First-principles data

compound	symmetry	case	theory	remark	result
cubic Rh2CaO4	Fd-3m	-	DFT-r2SCAN	-	C11 187 GPa; C12 169 GPa; C44 62.9 GPa
monoclinic AuLa3O6	P2/m	-	DFT-HSE06	-	ε∞ 4.46; n 2.11; Δn 0.245; optical reflectivity at photon energies below Eg 0.128; electronic polarizability 19.9 Å³ per formula unit
orthorhombic Bi3LiO4Br2	Amm2	-	DFT-r2SCAN	-	unsigned quadrupole coupling constant (QCC) of O 3.57 MHz; position of the highest-frequency peak in the oxygen NQR spectrum 1.07 MHz
ReB2-type RuB2	P63/mmc	(10-10) surface, sites: 1	RPA, on RPBE's structures	-	E_ads(H) from the RPA -0.60 eV; E_ads(S) from the RPA -1.49 eV; adsorption energy difference (H minus S) in the random phase approximation 0.88 eV
hexagonal Bi3CuLa5	P6_3/mcm	-	r2SCAN+rVV10	-	vibrational free energy F_vib at T = 50 K 14 meV/atom; vibrational free energy F_vib at T = 100 K 5 meV/atom; vibrational free energy F_vib at T = 200 K -29 meV/atom; vibrational free energy F_vib at T = 298 K -74 meV/atom; vibrational free energy F_vib at T = 600 K -259 meV/atom; vibrational free energy F_vib at T = 1000 K -564 meV/atom
Ti4Cr2InSn	P-4m2	double counting: fixed, bands: pbesol, kelvin: 600	PBEsol+DMFT at 600 K with a fixed double counting, paramagnetic	-	DMFT gap in the paramagnetic phase 0.0 eV; long-lived local magnetic moment (DMFT) 2.16 μ_B; instantaneous local moment from dynamical mean-field theory 3 μ_B
Sr2P2S6	P21/c	electrons	r2SCAN + SOC	-	thermoelectric power at 900 K and a carrier density of 1e+18 cm⁻³ -738 μV K⁻¹; thermoelectric power at 900 K and a carrier density of 1e+19 cm⁻³ -539 μV K⁻¹; thermoelectric power at 900 K and a carrier density of 1e+20 cm⁻³ -342 μV K⁻¹; thermoelectric power at 900 K and a carrier density of 1e+21 cm⁻³ -153 μV K⁻¹
trigonal GaSiAsSe	P-3m1	-	vdW-DF3-opt2	-	E_f -0.30 eV per atom
Pd5BiTe	P4/mmm	-	DFT-r2SCAN	-	reflectance trough wavelength 420 nm; minimum reflectance of the dip 40 %
tetragonal Ga2Ag5Mg	I4/mmm	-	DFT-r2SCAN	-	unsigned quadrupole coupling constant (QCC) of Ga 11.4 MHz; position of the highest-frequency peak in the gallium NQR spectrum 5.87 MHz
orthorhombic Zn3NiLa	Cmcm	-	DFT-r2SCAN	-	unscreened plasma frequency 4.27 eV; rms band velocity at the Fermi level 4.80 ×10⁵ m/s; product of electrical resistivity ρ and carrier mean free path λ 14.2 ×10⁻¹⁶ Ω m²; lowest plasma frequency ωp 3.57 eV; maximum plasma energy ħω_p 4.58 eV; product of resistivity and electron mean free path along the most favourable axis 12.2 ×10⁻¹⁶ Ω m²
orthorhombic Bi3RbS5	Pnma	-	r2SCAN+rVV10	-	mean onsite force constant of the rubidium atoms 25 N/m; mean onsite force constant of the bismuth atoms 102 N/m; mean onsite force constant of the sulfur atoms 77 N/m
CuMg2InS4	I-42m	-	DFT-r2SCAN	signs depend on the cell's orientation	EO coefficient r63 -1.36 pm/V; EO coefficient r41 0.64 pm/V
monoclinic Mo9Ta2	C2/m	-	DFT-r2SCAN	-	shortest bond length from Ta to its first coordination sphere 2.778 Å; distance from tantalum to the furthest atom in its first coordination sphere 2.781 Å
BiOCl/In2Se3-oct vdW heterojunction	-	-	r2SCAN+rVV10 with HSE06 band edges	-	CBM of BiOCl relative to In2Se3-oct 0.718 eV
hexagonal Bi2AlHf6	P-62m	-	DFT-r2SCAN	-	E_f -0.29 eV per atom